AlVF5 (Immm) by r2SCAN+U -> calculated min. direct gap 3.24 eV
BaMg2MnTe4 (Cmcm) by r2SCAN+rVV10 -> electron effective mass m* 0.94 m_e
monoclinic La$_2$C$_2$Cl (#15), (0 0 1)-oriented surface, Cl termination above La and, on the other side, La termination above C by r²SCAN -> average surface energy of the two slab faces 1.00 J m-2, mean tensile surface stress averaged over in-plane directions 0.9 N/m
tetragonal Y$_2$AgGa$_2$ (#127) by r²SCAN -> width of the hyperbolic frequency range 0.00 eV, average interband contribution to Im(ε) in the 800–2500 nm range 32
monoclinic FeCo$_2$Ge$_4$ (#12) by r²SCAN -> B/G ratio 1.52, longitudinal wave velocity 5.57 km s⁻¹, shear sound velocity 3.30 km s⁻¹, Debye-averaged speed of sound 3.65 km s⁻¹, characteristic Debye temperature Θ 446 K, minimum lattice thermal conductivity 1.1 W m-1 K-1
tetragonal RuPt$_4$ (#87) by r²SCAN -> density of states at the Fermi level 1.23 per eV per atom
monoclinic Y$_2$ON (#15) by r²SCAN -> heat of formation -2.59 eV/atom
orthorhombic Fe$_6$CoPd$_5$ (#71) by r²SCAN -> magnetization M 1.84 μ_B/atom
trigonal MnGeTeO$_6$ (#149) by r2SCAN+U -> valence-band hole effective mass within the ab plane 11 m_e, hole eff. mass (c direction) 18 m_e
cubic LiCl(100) on top of cubic CsF(100) by r2SCAN+rVV10 -> work of separation per unit area 0.29 J m-2, d$_{min}$ (film–substrate) 1.77 Å, dipole potential step across the interface 1.15 eV
monoclinic SrCuScTe$_3$ (#11) by r2SCAN+rVV10 -> calculated smallest direct gap including spin–orbit coupling (SOC) 0.26 eV
cubic TaRhCu$_4$ (#216) by r²SCAN -> nearest-neighbour Cu–Cu distance 2.36 Å, minimum Rh–Cu interatomic distance 2.78 Å, minimum Ta–Cu interatomic distance 2.78 Å
orthorhombic Ag$_2$Au$_5$Sb (#65) by r²SCAN -> heat of formation 0.02 eV/atom
trigonal MoSn$_2$S$_2$Se$_4$ (#156), under 3 GPa pressure by mBEEF -> R(589 nm) 28.05 %, real refractive index (589 nm) 3.134, k (589 nm) 0.578, real refractive index (193 nm) 2.182, k (193 nm) 2.324
tetragonal Zr$_2$Ti$_2$SnSb (#107) by r²SCAN -> frequency of the lowest Γ-point optical mode (negative values denote imaginary frequencies) 90.78 cm-1
monoclinic TiMn$_3$B$_4$ (#6) by r²SCAN -> volume per atom 9.1 Å³/atom
monoclinic MgV$_2$Cl$_6$ (#12) by HSE06+D3(BJ) (remark: not the ground state) -> volume per atom 21.1 Å³/atom
orthorhombic Ni$_2$Al (#36), under 10 GPa pressure by r²SCAN -> frequency of the lowest Γ-point optical mode (negative values denote imaginary frequencies) 81.83 cm-1
trigonal SrPbCu$_2$O$_2$S$_2$ (#156) by DFT-LDA -> volume per atom 17.3 Å³/atom
tetragonal Nb$_4$Co$_5$As$_5$ (#82) by r²SCAN -> m$_n$* parallel to the (001) plane 2.1 m_e, electron effective mass m$_e$* along the c direction 2.1 m_e
tetragonal ScZrRhAg (#129) by r²SCAN -> volume per atom 18.7 Å³/atom
orthorhombic Ca$_2$CuNiN$_2$ (#47) by r²SCAN -> N_3d(E$_F$) of Ca in states/(eV·Ca atom) 0.070, N_3d(E$_F$) of Cu in states/(eV·Cu atom) 0.030, N_3d(E$_F$) of Ni in states/(eV·Ni atom) 0.68, N_2p(E$_F$) of N in states/(eV·N atom) 0.21
Ti6Ga2C (P-62m) by GGA-PBEsol -> frequency of the lowest Γ-point optical mode (negative values denote imaginary frequencies) 114.3 cm-1, e-ph resistivity at 300 K (I ∥ ab) 142.0 μΩ-cm, phonon-induced electrical resistivity in the c direction at 300 K 19.48 μΩ-cm, EPC constant λ 0.327, electron mean free path at 300 K 3.365 nm
tetragonal Sc$_5$RuAg$_4$ (#123) by r²SCAN -> bulk modulus 98 GPa
YWN3 (C2/c), at 7.5 GPa by MACE-MPA-0+D3(BJ) (machine-learned potential) -> volume per atom 13.4 Å³/atom
CuAl2Ru2 (P4/m), 1 + 1 superlattice by PET-OMAD-S (machine-learned potential) -> bulk modulus 184 GPa
tetragonal CaCuSF (#129), Mn substituting for Cu (MnCu), in the growth limit that most favours this defect by r2SCAN with HSE06 band edges -> E$_{form}$ at the VBM (q = 0) 2.04 eV, E$_{form}$ at the VBM (q = -1) 4.78 eV, E$_{form}$ at the VBM (q = -2) 8.12 eV
P6/mmm FeSn(0001) on P-421m BaTe3(100) by r2SCAN+rVV10 -> d$_{min}$ (film–substrate) 2.50 Å, dipole potential step across the interface 0.10 eV
Cd5SSe3Te (R3m), -1.2% uniaxial strain along [11-20] by PET-MAD-S 1.6 (machine-learned potential) -> frequency of the lowest Γ-point optical mode (negative values denote imaginary frequencies) 22.98 cm-1
KCdICl2 (Cmcm) by r2SCAN+rVV10 shifted to the HSE06 gap -> static index of refraction (electronic only) 1.90, ε$_∞$ 3.62, real refractive index (589 nm) 1.96, optical birefringence (λ → ∞) 0.062, optical birefringence at 589 nm 0.087, Abbe number 20
monoclinic PbUV$_2$O$_9$ (#14) by r²SCAN -> V$_{zz}$(Pb) -13.6 ×10²¹ V/m², η of the EFG at Pb 0.85, V$_{zz}$(U) 82.9 ×10²¹ V/m², η of the EFG at U 0.37
film of crystalline RhW on a-Al$_2$O$_3$, interfacial oxygen 2 nm⁻² by r2SCAN with HSE06 band edges (remark: a learned potential made the glass; doubtful) -> p-SBH 3.927 eV